Calculated properties

Within r²SCAN, hexagonal RuNbB (P-62m) is found to have a volume-normalized absorption cross section of a small nanosphere in water (400–700 nm) of 7.3 μm²/μm³ and a volume-normalized absorption cross section of a small nanosphere in water (700–1350 nm) of 3.4 μm²/μm³.

Within r2SCAN+rVV10, C7H13O8N (P1) is found to have a bulk-to-shear modulus ratio of 2.88, a longitudinal sound velocity of 4.51 km/s, a speed of sound (transverse waves) of 2.20 km/s, a mean sound velocity vm of 2.47 km/s, a Debye temperature TD of 361 K and a minimum phonon thermal conductivity of 1.2 W/m-K.

Within r²SCAN, rhombohedral BiLa6S12 (R-3) is found to have a calculated density of 4.498 g/cm³, a mean distance to the closest neighbouring atom of 2.770 Å, an a of 12.25 Å, a lattice parameter c of 12.17 Å and a d_avg (S site to first-shell neighbours) of 2.809 Å.

Within MACE-MPA-0 (machine-learned potential), tetragonal Ga5N4P (I-4m2) is found to have an E_f of -0.4 eV per atom.

tetragonal AgZr8 (I4/mmm) was studied in r²SCAN, where its L* equals 79, its CIELAB red-green coordinate a* equals 2, its colour coordinate b* equals 1 and its chroma C* equals 3.

tetragonal Ba2OTe(001) on orthorhombic AlGaN2(010) [wurtzite (10-10)] was studied in r2SCAN+rVV10 with HSE06 band edges, where its valence band offset of Ba2OTe with respect to AlGaN2 equals 0.54 eV and its conduction band offset of Ba2OTe with respect to AlGaN2 equals -1.44 eV.

Within HSE06+D3(BJ), Ag2Ga2SSe3 (R3m) (on the lattice of In2Ga2SSe3) is found to have a D(E) averaged from about 0.2 eV below to about 0.2 eV above EF of 0.598 states/eV per atom.

Within BEEF-vdW, tetragonal VPO5 (P4/nmm) (P4/n starting geometry) is found to have a computed bandgap of 1.4 eV.

Within r²SCAN, a neutral Te vacancy defect in keithconnite (Pd20Te7) (under Te-rich growth conditions, 3a site at x = 0, y = 0, z = 0) is found to have a defect formation energy (no ionic relaxation) of 2.43 eV and a change in total magnetic moment of 0.0 μ_B.

Within r²SCAN, triclinic TaLaON2 (P1) is found to have an effective hole mass along a direction 3° from the a axis of 1.7 m_e, a mh* at 2° from [011] of 1.9 m_e and a mh* at 2° from [01−1] of 12 m_e.

Within r2SCAN+rVV10, tetragonal TlRb4Br6 (P4/mnc) is found to have a visible light transmission (VLT) through a 10 nm film of 92 %, a hyperbolic window width of 1.07 eV and a mean ε2 over 800–2500 nm (interband only, no Drude term) of 0.06.

Within HSE06+D3(BJ), C7H5BrSe2 (P21) is found to have an effective mass of electrons of 2.24 m_e.

Sc2TiO5 (Cmcm) was studied in r²SCAN, where its E_f equals -3.7 eV per atom.

trigonal Sc2CI2 (P-3m1) was studied in r2SCAN+D3(BJ), where its computed minimum direct band gap equals 1.417 eV.

hexagonal Cu2Ni3Sc (P6/mmm) was studied in r²SCAN, where its scandium 3d density of states at the Fermi energy per eV per scandium atom equals 0.50, its nickel 3d density of states at the Fermi energy per eV per nickel atom equals 0.87 and its copper 3d density of states at the Fermi energy per eV per copper atom equals 0.13.

Within r2SCAN+rVV10, monoclinic NbSe2I2 (C2/m) is found to have a bulk modulus B0 of 22 GPa.

a β-(Al0.75Ga0.25)2O3/β-(Al0.375Ga0.625)2O3 heterostructure (substrate: β-(Al0.375Ga0.625)2O3(001)) was studied in a dielectric-dependent hybrid+SOC, where its conduction band offset of β-(Al0.375Ga0.625)2O3 with respect to β-(Al0.75Ga0.25)2O3 equals -0.669 eV, its computed Eg(β-(Al0.75Ga0.25)2O3) equals 6.831 eV and its computed Eg(β-(Al0.375Ga0.625)2O3) equals 5.937 eV.

monoclinic CoB2O4 (C2/c) was studied in r2SCAN+U, where its splitting between the top valence band and the next same-spin band equals 0.22 eV.

Ru in contact with InP(110) was studied in r2SCAN with HSE06 band edges (remark: this method failed a lab check: a barrier's change between two contacts on one III–V crystal; this method failed a lab check: a barrier's change between two nitrides or other such compounds on Si or Ge), where its ΦBn equals 0.0588 eV and its ΦBp equals 1.28 eV. As measured, Ru on InP has a Schottky barrier for holes of 0.57 eV ((100) face, p-type, in air).

Within r2SCAN+D3(BJ), a 2D form of bismoclite (BiOCl) (number of layers: 1) is found to have a cleavage energy of 0.4 J/m2.

tetragonal CuCs2BrCl6 (I4/mmm) was studied in PET-OMAD-S (machine-learned potential), where its mean atomic volume equals 29 A^3/atom.

Within r²SCAN, tetragonal Ga5AgLa (P4/mmm) is found to have a hyperbolic window width of 0.00 eV and a mean ε2 over 800–2500 nm (interband only, no Drude term) of 51.

Within r²SCAN, MgHfIrIn (P4mm) is found to have a bulk modulus B0 of 87 GPa.

orthorhombic Zn2Au5Sr (Immm) was studied in r²SCAN, where its unscreened intraband plasma energy equals 5.51 eV, its lowest bare plasma energy over all polarisations equals 4.71 eV, its first (lowest) plasmon energy equals 11.09 eV, its plasmonic FOM (−Re ε/Im ε) at 633 nm equals 1.1, its solar absorptivity of the opaque material equals 26 % and its visible light transmission (VLT) through a 10 nm film equals 31 %.

Within r2SCAN+SOC, rhombohedral LaTl2CsCl6 (R3) is found to have a valence-band spin-splitting energy of 0.00 meV, a valence-band spin-splitting coefficient α of 0.05 eV Å, a conduction-band spin splitting of 130 meV and a conduction-band spin-splitting coefficient α of 0.53 eV Å.

Within r2SCAN+SOC, orthorhombic ZnNi14Fe (Amm2) is found to have a net spin magnetization of 0.85 T.

Within r²SCAN, hexagonal InPdTh (P-62m) is found to have a bulk modulus B0 of 107 GPa.

tetragonal NbGa3(101) on top of hexagonal ZnS(10-10) [4H polytype] was studied in r2SCAN+rVV10, where its minimum distance across the interface d_min equals 2.36 Å and its interface dipole Δ equals -0.66 eV.

Within r2SCAN+U, monoclinic UBa2Rb3O6 (C2/m) is found to have a mean Bader atomic volume of rubidium of 26.2 Å3, a mean Bader atomic volume of barium of 25.0 Å3, a mean Bader atomic volume of uranium of 15.9 Å3 and a mean Bader atomic volume of oxygen of 16.8 Å3.

orthorhombic CCl2F2 (Fdd2) was studied in r2SCAN+D4, where its calculated density equals 2.05 g/cm³ and its signed distance to the hull of all other phases (positive above) equals 27 meV atom⁻¹.

monoclinic TiHfSe4 (C2/m) was studied in r2SCAN+rVV10, where its overall nucleus-to-nucleus thickness of the 2D sheet equals 3.12 Å, its strain ε of the layer when freed from the bulk equals 0.0 %, its bulk layer spacing d equals 6.14 Å and its closest atomic contact between neighboring layers equals 3.66 Å.

Within r²SCAN, cubic AgSb (Fm-3m) is found to have a D(E) averaged from about 0.2 eV below to about 0.2 eV above EF of 0.495 states/eV per atom, an average electron speed at the Fermi level of 11.61 10⁵ m/s, an isotropically averaged Drude plasma energy of 8.877 eV and a mean ρ0 × λ over crystal directions of 7.641 10⁻¹⁶ Ω m².